First-principles data

rhombohedral BiAlO3, native Bi interstitial (Bi_i), under the most favorable growth conditions for the defect
functional: r2SCAN with HSE06 band edges
remark: further charges may be stable
formation energy with Fermi level in mid gap: 7.10 eV

CsTmS2 (R-3m), Tm vacancy (V_Tm), under the most favorable growth conditions for the defect
functional: r2SCAN+rVV10 with HSE06 band edges
remark: further charges may be stable
formation energy with Fermi level in mid gap: 3.11 eV

AgZn3GaS5 (P1), S vacancy (V_S), 1a site at x = 0.1, y = 0.13, z = 0.4, growth conditions giving the lowest defect formation energy
functional: r2SCAN with HSE06 band edges
remark: further charges may be stable
formation energy with Fermi level in mid gap: 2.12 eV

Ca4(CN2)N2 (Pnma), Ca vacancy, site 4c at 0.38 0.25 0.88, in the growth that favours it most
functional: r2SCAN with HSE06 band edges
formation energy with Fermi level in mid gap: 2.84 eV

La2Ti2SiO9 (C2/m), interstitial H (H_i), under the most favorable growth conditions for the defect
functional: r2SCAN with HSE06 band edges
remark: further charges may be stable
formation energy with Fermi level in mid gap: -0.18 eV

KZr(HPO4)(PO4) (P2/c), native H interstitial (H_i), under the most favorable growth conditions for the defect
functional: r2SCAN with HSE06 band edges
formation energy with Fermi level in mid gap: 0.67 eV

rock salt calcium selenide, N dopant on a Se site (N_Se), under the most favorable growth conditions for the defect
functional: r2SCAN+rVV10 with HSE06 band edges
formation energy with Fermi level in mid gap: 1.50 eV

alpha-tin monoxide, interstitial H (H_i), under the most favorable growth conditions for the defect
functional: r2SCAN+rVV10 with HSE06 band edges
formation energy with Fermi level in mid gap: 1.88 eV

Al2BiSb (I-42d), Sb vacancy (V_Sb), under the most favorable growth conditions for the defect
functional: r2SCAN+rVV10 with HSE06 band edges
formation energy with Fermi level in mid gap: 2.83 eV

CsPrS2 (R-3m), Cs vacancy (V_Cs), under the most favorable growth conditions for the defect
functional: r2SCAN+rVV10 with HSE06 band edges
remark: further charges may be stable
formation energy with Fermi level in mid gap: 0.57 eV

CdZn4S5 (P3m1), Li dopant on a Zn site (Li_Zn), Wyckoff position 1b at (1/3, 2/3, 0.1), growth conditions that minimize the defect formation energy
functional: r2SCAN with HSE06 band edges
remark: further charges may be stable
formation energy with Fermi level in mid gap: -0.23 eV

tin(II) hydrogen phosphate (SnHPO4) (P21/c), O vacancy (V_O), defect on 4e at 0.49, 0.08, 0.77, at the chemical potentials of the phases the host would decompose to
functional: r2SCAN+rVV10 with HSE06 band edges
remark: further charges may be stable
formation energy with Fermi level in mid gap: 0.41 eV

Bi2Si3O9 (P63/m), Sm dopant on a Bi site (Sm_Bi), under the most favorable growth conditions for the defect
functional: r2SCAN with HSE06 band edges
formation energy with Fermi level in mid gap: 0.48 eV

β-RbNdMo2O8, Zr dopant on a Nd site (Zr_Nd), under the most favorable growth conditions for the defect
functional: r2SCAN with HSE06 band edges
remark: further charges may be stable
formation energy with Fermi level in mid gap: -0.24 eV

arsenopyrite-type RuSbTe (P21/c), As dopant on a Te site (As_Te), under the most favorable growth conditions for the defect
functional: r2SCAN with HSE06 band edges
formation energy with Fermi level in mid gap: 0.40 eV

BaCO3 (Pmmn), interstitial O, in the growth that favours it most
functional: r2SCAN with HSE06 band edges
remark: further charges may be stable
formation energy with Fermi level in mid gap: 1.41 eV